DFT results

Formula; Space group; observed; Functional; Result
Cs3LiPa2Se6; No. 12; -; r²SCAN+rVV10; "conduction-band effective mass at 16° from the c axis 1.8 m0; electron effective mass at 16° from the normal to the bc plane 2.1 m0; electron effective mass along the b axis 2.4 m0"
wurtzite ZnSe; -; ZnSe (F-43m): electron mass = 0.134 m_e (conduction band edge), electron mass = 0.14 m_e (298 K); DFT (r2SCAN); "m_e* (∥ ab) 0.14 m0; m_e* along c 0.12 m0"
C4H8Cl3NO; Cc; -; r²SCAN+rVV10; "electron effective mass at 7° from the normal to the bc plane 4.0 m0; electron effective mass along the b axis 5.6 m0; conduction-band effective mass at 7° from the c axis 18 m0"
V2O3; No. 2; -; r²SCAN+U; "electron effective mass along a direction 14° from [011] 3.2 m0; electron effective mass along a direction 23° from [101] 9.7 m0; electron effective mass along a direction 12° from [110] 32 m0"
CsTl3Br8; P-3m1; -; r²SCAN+rVV10; "m_e* (∥ ab) 0.29 m0; m_e* along c 2.6 m0"
FrTaSiS5; No. 2; -; r²SCAN+rVV10; "m_e* at 5° from a 0.23 m0; electron effective mass at 22° from the b axis 1.1 m0"
Sr2Bi2O2Te3; No. 12; -; r²SCAN+rVV10; "electron effective mass at 9° from the normal to the bc plane 0.18 m0; electron effective mass along the b axis 0.34 m0; conduction-band effective mass at 9° from the c axis 3.7 m0"
Pd(NH3)2(NO2)2; No. 2; -; r²SCAN+rVV10; "m_e* at 10° from a 1.1 m0; electron effective mass at 6° from c* 2.2 m0; effective mass of electrons (9° from the normal to the a–c plane) 4.6 m0"
C5H14AsF3O2P2; P-1; -; r²SCAN+rVV10; "electron effective mass along a direction 16° from [011] 1.8 m0; electron effective mass along a direction 13° from [01−1] 1.9 m0; electron effective mass at 16° from the normal to the bc plane 7.1 m0"
MgPaI6; C2/m; -; r²SCAN+rVV10; "electron effective mass along [101] 4.1 m0; electron effective mass along [10−1] 18 m0"
Rb2GeS3; No. 12; -; r²SCAN+rVV10; "electron effective mass along the b axis 0.90 m0; electron effective mass along a direction 22° from [101] 0.91 m0; electron effective mass along [10−1] 2.9 m0"
MgCdSe2; No. 8; -; r²SCAN+rVV10; "electron effective mass along the b axis 0.17 m0; m_e* along c 0.18 m0; effective mass of electrons normal to the (100) plane 0.19 m0"
Y7FeBr12; No. 2; -; r²SCAN+rVV10; "electron effective mass at 5° from c* 4.1 m0; electron effective mass at 5° from the b axis 6.1 m0; electron effective mass at 7° from the normal to the bc plane 9.1 m0"
C16H14N4NiO6S4; P-1; -; r²SCAN+rVV10; "electron effective mass at 7° from the normal to the bc plane 1.5 m0; effective mass of electrons (14° from the normal to the a–c plane) 6.6 m0; conduction-band effective mass at 10° from the c axis 13 m0"
Ba3Al2(PO4)4; P-1; -; DFT (r2SCAN); "electron effective mass along a direction 15° from [11−1] 0.52 m0; electron effective mass along a direction 19° from [101] 0.54 m0; electron effective mass along a direction 3° from [011] 0.57 m0"
C16H14N2OS; No. 4; -; r²SCAN+rVV10; "m_e* at 10° from a 14 m0; electron effective mass along the b axis 20 m0"
Y2Te2S; No. 72; -; r²SCAN+rVV10; "electron effective mass along the b axis 0.28 m0; m_e* along c 0.36 m0; m_e*[100] 1.1 m0"
Na2LiIrBr6; No. 146; -; r²SCAN+rVV10; "m_e* (∥ ab) 4.4 m0; m_e* along c 2.9 m0"
C11H14N4; No. 2; -; r²SCAN+rVV10; "electron effective mass at 6° from the normal to the bc plane 13 m0; electron effective mass along a direction 7° from [01−1] 20 m0; electron effective mass along a direction 2° from [011] 24 m0"
Ag3(CO3)2; P-1; -; r²SCAN+rVV10; "electron effective mass along a direction 3° from [111] 0.44 m0; electron effective mass along a direction 32° from [110] 8.0 m0; electron effective mass along a direction 12° from [1−10] 21 m0"
CsTbGeBr6; No. 149; -; r²SCAN+rVV10; "m_e* (∥ ab) 1.7 m0; m_e* along c 2.2 m0"
MgBe2TeO6; No. 15; -; DFT (r2SCAN); "electron effective mass at 9° from the normal to the bc plane 0.47 m0; electron effective mass along the b axis 0.51 m0; conduction-band effective mass at 9° from the c axis 0.63 m0"
MnPt3O8; No. 166; -; r²SCAN+rVV10; "m_e* (∥ ab) 2.7 m0; m_e* along c 2.8 m0"
Tl3ScPu2Se6; No. 12; -; r²SCAN+rVV10; electron effective mass along the b axis 26 m0